Al1 C2 Cr2 Ti1 in P6_3/mmc, Al 2p core level, reference: aluminium, in space group 225 by r2SCAN meta-GGA -> binding energy relative to the Fermi level 72.20 eV, core-level shift -0.50 eV, initial-state core-level shift -0.71 eV, final-state relaxation component of ΔBE 0.21 eV
C15 NbCr2, Nb 3d core level, reference: niobium, in space group 229 by r2SCAN meta-GGA -> binding energy relative to the Fermi level 203.12 eV, core-level shift 0.82 eV, initial-state core-level shift 0.73 eV, final-state relaxation component of ΔBE 0.09 eV